DFT results

## Pd9PtZn2 [P4/mmm]
r²SCAN results
energy above hull: 23 meV/atom
cohesive energy: 4.03 eV/atom
states at Fermi level: 1.22 per eV per atom
unenhanced Sommerfeld coefficient: 34.4 mJ/(mol K²)
density: 12.12 g/cm³
formation energy with spin-orbit coupling: -0.233 eV/atom

## La3RuGa2 [Pnma, No. 62]
r²SCAN results
energy above hull: 56 meV/atom
cohesive energy: 4.50 eV/atom
states at Fermi level: 0.99 per eV per atom
unenhanced Sommerfeld coefficient: 14.04 mJ/(mol K²)
density: 6.76 g/cm³

## ScTa2Ru [Immm, No. 71]
r²SCAN results
energy above hull: 87 meV/atom
cohesive energy: 6.83 eV/atom
states at Fermi level: 0.70 per eV per atom
unenhanced Sommerfeld coefficient: 6.56 mJ/(mol K²)
density: 12.12 g/cm³
formation energy with spin-orbit coupling: -0.275 eV/atom

## ScMnRhSi2 [I-4m2, No. 119]
r²SCAN results
energy above hull: 5 meV/atom
cohesive energy: 5.25 eV/atom
states at Fermi level: 0.33 per eV per atom
unenhanced Sommerfeld coefficient: 3.95 mJ/(mol K²)
density: 5.59 g/cm³

## Li3Mg4Cu [P4/mmm, No. 123]
r²SCAN results
energy above hull: 16 meV/atom
cohesive energy: 1.99 eV/atom
states at Fermi level: 0.36 per eV per atom
unenhanced Sommerfeld coefficient: 6.72 mJ/(mol K²)
density: 2.01 g/cm³

## Sc2ZrCo3 [P-3m1]
r²SCAN results
energy above hull: 0.0 meV/atom
cohesive energy: 4.99 eV/atom
states at Fermi level: 0.38 per eV per atom
unenhanced Sommerfeld coefficient: 5.34 mJ/(mol K²)
density: 6.27 g/cm³

## Zr2CoCu [Fm-3m]
r²SCAN results
energy above hull: 43 meV/atom
cohesive energy: 5.20 eV/atom
states at Fermi level: 0.64 per eV per atom
unenhanced Sommerfeld coefficient: 6.04 mJ/(mol K²)
density: 7.46 g/cm³

## Hf2CoIr [P4/mmm, No. 123]
r²SCAN results
energy above hull: 29 meV/atom
cohesive energy: 6.86 eV/atom
states at Fermi level: 0.48 per eV per atom
unenhanced Sommerfeld coefficient: 4.48 mJ/(mol K²)
density: 15.11 g/cm³
formation energy with spin-orbit coupling: -0.719 eV/atom

## AmOBr3 [C2/m, No. 12]
r²SCAN+rVV10 results
energy above hull: 238 meV/atom
cohesive energy: 3.44 eV/atom
states at Fermi level: 0.63 per eV per atom
unenhanced Sommerfeld coefficient: 7.40 mJ/(mol K²)
density: 6.08 g/cm³
formation energy with spin-orbit coupling: -1.543 eV/atom

## Ca2Zn3GaAl4 [P-4m2, No. 115]
r²SCAN results
energy above hull: 49 meV/atom
cohesive energy: 2.90 eV/atom
states at Fermi level: 0.31 per eV per atom
unenhanced Sommerfeld coefficient: 7.4 mJ/(mol K²)
density: 3.90 g/cm³

## La3Al2Ge4 [C2/m, No. 12]
r²SCAN results
energy above hull: 57 meV/atom
cohesive energy: 4.57 eV/atom
states at Fermi level: 0.40 per eV per atom
unenhanced Sommerfeld coefficient: 8.55 mJ/(mol K²)
density: 5.90 g/cm³

## La8PtSn2 [C2/m, No. 12]
r²SCAN results
energy above hull: 54 meV/atom
cohesive energy: 4.58 eV/atom
states at Fermi level: 0.92 per eV per atom
unenhanced Sommerfeld coefficient: 23.9 mJ/(mol K²)
density: 7.12 g/cm³
formation energy with spin-orbit coupling: -0.606 eV/atom